Al3Au2Sr (P6/mmm)
functional: HSE12
atomic volume: 20 Å³ per atom

Sc6CP2Se3 (C2/m)
functional: r2SCAN
reflectivity at 450 nm: 35 %
reflectivity at 550 nm: 35 %
reflectivity at 633 nm: 30 %
reflectivity at 650 nm: 29 %

calcium hydrogen difluoride (Fddd), T/K = 300
functional: r2SCAN
median group velocity of heat-carrying phonons: 2.6 km s⁻¹

Bi2NiTi4 (I4/mcm)
functional: PBEsol
average DOS within approximately ±0.4 eV of the Fermi level: 1.098 states/eV per atom

MoPO5 (C2/c), under 4 GPa pressure
functional: N12
maximum atom-resolved spin moment: 0.829 μB

Au6Ag2Sb (C2/m)
functional: r2SCAN
free-carrier plasma frequency: 5.76 eV
root-mean-square Fermi velocity: 8.54 ×10⁵ m/s
ρ·λ: 13.5 ×10⁻¹⁶ Ω m²
minimum unscreened plasma frequency: 5.73 eV
maximum Drude plasma frequency: 5.83 eV
electrical resistivity times electron mean free path (ρ·λ) for transport along the best axis: 13.1 ×10⁻¹⁶ Ω m²

Ba2La4Bi3N2 (I4/mmm)
functional: r2SCAN+rVV10
CIELAB lightness L*: 65
CIE 1976 a* coordinate: -1
CIE b*: -7
C*: 7

amorphous Si18Se39S28Te15
functional: r2SCAN+rVV10
remark: a learned potential made the glass; this method failed its lab check; its conductivities tend to be low
Allen–Feldman (AF) thermal conductivity at T = 300 K: 0.135 W m⁻¹ K⁻¹
thermal diffusivity a (T = 300 K): 0.110 mm²/s